DFT results

SevenNet-l3i5 (machine-learned potential) run on HfNiSi2 (Pmma) finished: unit cell volume = 119.0 Å³, number of formula units Z = 2
r2SCAN run on LuRuSi3 (I4mm) finished: unit cell volume = 164.9 Å³, number of atoms in the cell = 10, volume per atom = 16.49 Å³
HSE06+D3(BJ) run on HfZrCl4Br4 (P2) finished: unit cell volume = 290.8 Å³, number of formula units Z = 1
PBEsol run on AgRu (Ama2) finished: unit cell volume = 241.8 Å³, number of atoms in the cell = 16
r2SCAN run on CaCuP (P-6m2) finished: unit cell volume = 55.56 Å³, number of formula units Z = 1, volume per atom = 18.52 Å³
PBE run on cubic PZO finished: unit cell volume = 73.27 Å³, number of atoms in the cell = 5, volume per atom = 14.65 Å³
r2SCAN+U run on hexagonal MnScO3 finished: unit cell volume = 330.0 Å³, number of atoms in the cell = 30, volume per atom = 11.00 Å³
PBEsol run on TiZr2N3 (P63/mmc) finished: unit cell volume = 155.8 Å³, number of formula units Z = 2
r2SCAN run on PbAl4O8 (C2/m) finished: unit cell volume (Z = 2) = 283.7 Å³
SevenNet-l3i5 (machine-learned potential) run on Yb3Ag2HgGe3 (Cm) finished: unit cell volume = 791.6 Å³, number of atoms in the cell = 36, volume per atom = 21.99 Å³
PBEsol run on NbPdGe (I4/mmm) finished: unit cell volume (Z = 4) = 188.5 Å³, volume per atom = 15.71 Å³
r2SCAN run on Ra3Al3N5 (C2/c) finished: unit cell volume (Z = 8) = 1577 Å³